Computed values

Calculations on Sc2HfNiIr2Al3 in Amm2 with DFT-r2SCAN yield an ε″ (interband, 3 eV) of 14 and an ε″ (interband, 5 eV) of 9.0.
With DFT-r2SCAN, we obtain for Ta3S4 in C2/m a Fermi-level DOS projected onto Ta 5d orbitals (per eV per Ta atom) of 0.78 and a Fermi-level DOS projected onto S 3p orbitals (per eV per S atom) of 0.088.
With DFT-r2SCAN, we obtain for Cr15Co in Pm-3m (remark: doubtful) a DOS within ~0.4 eV of E_F of 0.348 states/eV per atom, an electron spin polarization in an energy window around E_F of 62.98 % and a maximum site-projected spin moment of 2.622 μ_B.
With r2SCAN+rVV10, we obtain for R3m BaTiO3(11-20) on I-42d CuInS2(110) a work of separation per unit area of 1.21 J m-2, a minimum distance across the interface d_min of 2.24 Å and an interface dipole potential of -1.12 eV.